| formula | symmetry | case | functional | result |
|---|---|---|---|---|
| Ba<sub>2</sub>GeO<sub>4</sub> | P2<sub>1</sub>/c | K<sub>Ba</sub>, site 4e at 0.32 0.66 0.58 | DD-RSH-CAM | (+/0) CTL above the VBM 1.59 eV; (+/0) CTL below the CBM 5.97 eV; (0/−) CTL above the VBM 2.26 eV; (0/−) CTL below the CBM 5.30 eV |
| Pt<sub>2</sub>B | P6<sub>3</sub>/mmc | (10-10)-oriented surface, slab: large | DFT (r2SCAN) | DFT-r2SCAN adsorption energy of atomic hydrogen -0.41 eV; E<sub>ads</sub> of CH<sub>3</sub> (r2SCAN) -0.18 eV; E<sub>ads</sub>(H) − E<sub>ads</sub>(CH<sub>3</sub>) (r²SCAN) -0.22 eV |
| RuZn | Pm-3m | - | DFT (PBEsol) | theoretical density 10.44 g/cm^3; ⟨d<sub>NN</sub>⟩ 2.581 Å; unit-cell edge length a 2.981 Å; average distance from the Ru site to its 12 nearest neighbors 2.714 Å |
| YMgCo<sub>2</sub>Ge<sub>2</sub> | P-3m1 | - | DFT (r2SCAN) | absorption cross section per unit volume of a small sphere in water from 400 to 700 nm 21 μm²/μm³; absorption cross section per unit volume of a small sphere in water from 700 to 1350 nm 7.3 μm²/μm³ |
| NiPdSb<sub>2</sub> | P-3m1 | - | r2SCAN+rVV10 | calculated E<sub>gap</sub> 0.0 eV |
| Sr<sub>2</sub>Sb<sub>2</sub>O<sub>2</sub>S<sub>3</sub> | C2/m | (0 0 1)-oriented surface, terminated by a half layer of S over Sb, from the bulk band edges | DFT (r2SCAN) | surface electron affinity 3.9 eV |
| NaTl<sub>3</sub>Be<sub>2</sub>Cl<sub>8</sub> | P-3m1 | - | r2SCAN+rVV10 | m<sub>e</sub>* 0.70 mₑ |
| YMg<sub>4</sub>Pd<sub>2</sub> | P4<sub>2</sub>/mnm | - | DFT (r2SCAN) | distance between the nearest magnesium and palladium atoms 2.72 Å; distance between the nearest yttrium and palladium atoms 2.97 Å |